Within PBE, monoclinic CdHg5S5Se (space group Pm) is found to have a volume of the unit cell (Z = 1) of 328.2 Å³. Within HSE06, rhombohedral Mg5Mn2Se3Te4 (space group R3m) is found to have a conventional cell volume (hexagonal axes) of 1267 Å³, a number of atoms in the cell of 42 and a volume per atom of 30.18 Å³. cubic CdLuMgY (space group F-43m) was studied in r²SCAN, where its cell volume V (Z = 4) equals 412.0 Å³. Within r2SCAN+rVV10, rhombohedral Cl6Li3P (space group R3) is found to have a unit cell volume (hexagonal axes, Z = 3) of 798.0 Å³ and a volume per atom of 26.60 Å³. Within r²SCAN, monoclinic cupric ferrite (space group P21/m) is found to have a unit-cell volume (Z = 2) of 149.1 Å³. Within SevenNet-l3i5 (machine-learned potential), rhombohedral BiO3Ti (space group R3m) is found to have a unit cell volume (hexagonal axes, Z = 3) of 198.3 Å³. monoclinic Cd3Zn8 (space group C2/m) was studied in PET-OMat-S (machine-learned potential), where its unit-cell volume equals 388.8 Å³ and its number of atoms in the cell equals 22. Within r²SCAN, orthorhombic AlCu6Zn2 (space group Immm) is found to have a unit cell volume (18 atoms) of 218.9 Å³. Within PBE, cubic Br3ClNa4 (space group Pm-3m) is found to have a cell volume of 211.3 Å³ and a number of formula units Z of 1. Within HSE06, orthorhombic Cd2HgSeTe2 (space group Imm2) is found to have a cell volume V (Z = 2) of 318.6 Å³ and a volume per atom of 26.55 Å³. Ni2GeMoRe2O14 (space group P-31c) was studied in r2SCAN+U+rVV10, where its volume of the unit cell equals 499.2 Å³ and its number of formula units Z equals 2. trigonal CdMgS2 (space group P3m1) was studied in PBE, where its volume of the unit cell equals 98.33 Å³, its number of atoms in the cell equals 4 and its volume per atom equals 24.58 Å³. orthorhombic As2K2Ni (space group Cmcm) was studied in PBE, where its cell volume V (Z = 4) equals 526.0 Å³. Within WC, tetragonal Pd2Si (space group I4/mmm) is found to have a unit cell volume (Z = 2) of 83.62 Å³. tetragonal SbSmTe (space group P4/nmm) was studied in r2SCAN+rVV10, where its unit cell volume (Z = 2) equals 174.3 Å³. Within HISS, tetragonal AlNi12P3 (space group P4/mmm) is found to have a unit cell volume of 163.4 Å³, a number of atoms in the cell of 16 and a volume per atom of 10.21 Å³. Cd5S2SeTe2 (space group R3m) was studied in MACE-MPA-0 (machine-learned potential), where its cell volume (hexagonal axes, 30 atoms) equals 935.5 Å³. Within PBEsol, tetragonal Co5Pt4 (space group I4/mmm) is found to have a cell volume (18 atoms) of 227.4 Å³. Within optPBE-vdW, orthorhombic AsGaInN (space group Pmn21) is found to have a unit cell volume (Z = 2) of 157.3 Å³. Within PBEsol, cubic Cu4IrTi (space group F-43m) is found to have a cell volume V (24 atoms) of 294.9 Å³ and a volume per atom of 12.29 Å³. Within r²SCAN, monoclinic KNaO12V2W2 (space group Pc) is found to have a volume of the unit cell (36 atoms) of 533.9 Å³. triclinic C2H4FNO (space group P-1) was studied in rev-vdW-DF2, where its volume of the conventional unit cell (Z = 2) equals 157.9 Å³ and its volume per atom equals 8.772 Å³. Within PBE, Sn3Se2Te (space group P-3m1) is found to have a conventional cell volume (Z = 1) of 175.7 Å³ and a volume per atom of 29.29 Å³. Within HISS, tetragonal HfNiTi2 (space group P4/mmm) is found to have a volume of the conventional unit cell of 65.42 Å³ and a number of atoms in the cell of 4. Within r²SCAN, orthorhombic B2SiTi2 (space group Cmmm) is found to have a conventional cell volume (10 atoms) of 114.4 Å³. tetragonal Au2O8Sr5 (space group I4/mmm) was studied in SevenNet-l3i5+D3(BJ) (machine-learned potential), where its cell volume (30 atoms) equals 454.0 Å³. orthorhombic FeO5SmSr2 (space group Cmc21) was studied in PBE+U, where its cell volume V equals 599.4 Å³, its number of formula units Z equals 4 and its volume per atom equals 16.65 Å³. Within r²SCAN, monoclinic AlNaTe2 (space group C2/c) is found to have a conventional cell volume of 2106 Å³ and a number of formula units Z of 16. trigonal AsBi2Y3 (space group P-3m1) was studied in HSE06, where its cell volume (6 atoms) equals 173.3 Å³ and its volume per atom equals 28.88 Å³. Within PBE, alpha-MgPd3 (space group I4/mmm) is found to have a unit-cell volume of 249.8 Å³, a number of atoms in the cell of 16 and a volume per atom of 15.61 Å³. Within r²SCAN, InNZr2 MAX phase is found to have a volume of the conventional unit cell of 139.8 Å³ and a number of atoms in the cell of 8. monoclinic BaP2Si (space group C2/c) was studied in r²SCAN, where its unit cell volume (64 atoms) equals 1588 Å³ and its volume per atom equals 24.81 Å³.